Q: What does HSE give for AgLi4NBr2 (space group R-3m)?
A: The unit cell volume (hexagonal axes, Z = 3) is 391.4 Å³.

Q: What does MACE-MPA-0 (machine-learned potential) give for CdH12TeO9 (space group R3)?
A: The unit cell volume (hexagonal axes, 69 atoms) is 677.5 Å³.

Task: estimate the WC result for KCuO (space group F-43m).
Answer: cell volume 187.4 Å³ and number of atoms in the cell 12

Q: What does r²SCAN give for Ta$_8$Sn (space group No. 12)?
A: The volume of the conventional unit cell is 330.7 Å³ and the number of formula units Z is 2.

Q: What does r2SCAN+rVV10 give for Cs$_2$AgVTe$_4$ (space group No. 70)?
A: The cell volume is 2487 Å³, the number of formula units Z is 8 and the volume per atom is 38.86 Å³.

Q: What does GGA-PBE give for AgPbF6 (space group P-1)?
A: The unit cell volume is 143.0 Å³, the number of formula units Z is 1 and the volume per atom is 17.87 Å³.

Q: What does r²SCAN give for La$_7$Ga$_{16}$HfO$_{36}$ (space group No. 1)?
A: The unit cell volume (60 atoms) is 772.8 Å³ and the volume per atom is 12.88 Å³.

Task: estimate the HSE result for Mg$_2$CdZn$_7$Te$_2$O$_{16}$ (space group No. 20).
Answer: cell volume 1285 Å³ and number of formula units Z 4

Task: estimate the r²SCAN result for Sc$_3$Ag$_3$Ge$_2$Si (space group No. 189).
Answer: volume of the unit cell (9 atoms) 162.7 Å³

Task: estimate the r2SCAN+rVV10 result for KSiTe2 (space group P42/n).
Answer: conventional cell volume (32 atoms) 1211 Å³

Q: What does r²SCAN give for ZnSiAsP (space group Cc)?
A: The unit cell volume is 321.8 Å³ and the number of formula units Z is 4.

Q: What does MACE-MPA-0 (machine-learned potential) give for Nb$_2$Al$_5$Ga (space group No. 21)?
A: The unit cell volume is 247.5 Å³, the number of formula units Z is 2 and the volume per atom is 15.47 Å³.

Task: estimate the r²SCAN result for LaCu$_2$GaP (space group No. 107).
Answer: volume of the unit cell 172.7 Å³, number of atoms in the cell 10 and volume per atom 17.27 Å³

Task: estimate the r²SCAN result for Y$_2$Ge$_2$O$_7$ (space group No. 12).
Answer: conventional cell volume (Z = 2) 310.2 Å³

Task: estimate the r²SCAN result for Mn$_2$Pd$_6$Cu (space group No. 136).
Answer: volume of the unit cell 261.0 Å³ and number of atoms in the cell 18

Task: estimate the GGA-PBEsol result for Sc$_2$Al$_3$Ge (space group No. 166).
Answer: unit-cell volume (hexagonal axes, 18 atoms) 313.2 Å³ and volume per atom 17.40 Å³

Task: estimate the r2SCAN+rVV10 result for Na$_6$LiP$_5$O$_{16}$ (space group No. 9).
Answer: unit cell volume (Z = 4) 1510 Å³

Task: estimate the SevenNet-0 (machine-learned potential) result for BaRuNiGe2 (space group I-4m2) (remark: doubtful: it relaxed to a cell whose proportions differ from the given one's by over 8%).
Answer: unit cell volume 212.0 Å³ and number of formula units Z 2

Q: What does GGA-PBE give for Ca2CdGeO5 (space group Pmm2)?
A: The cell volume V is 183.2 Å³ and the number of atoms in the cell is 9.

Q: What does HSE give for In$_2$Al$_3$Sb$_5$ (space group No. 160)?
A: The conventional cell volume (hexagonal axes) is 945.9 Å³, the number of atoms in the cell is 30 and the volume per atom is 31.53 Å³.

Task: estimate the r²SCAN result for Zr$_5$Zn$_2$Al (space group No. 139).
Answer: conventional cell volume 315.1 Å³ and number of atoms in the cell 16

Q: What does MACE-MPA-0 (machine-learned potential) give for MnTe (space group F-43m)?
A: The volume of the conventional unit cell is 264.6 Å³ and the number of formula units Z is 4.

Task: estimate the PBE+U result for Eu$_2$Pd$_5$Ge$_4$ (space group No. 64).
Answer: volume of the conventional unit cell (Z = 4) 893.2 Å³

Task: estimate the PET-OMat-S+D3(BJ) (machine-learned potential) result for Ba2LaRuO6 (space group R-3, No. 148) (remark: not the ground state).
Answer: unit cell volume (hexagonal axes) 472.7 Å³ and number of atoms in the cell 30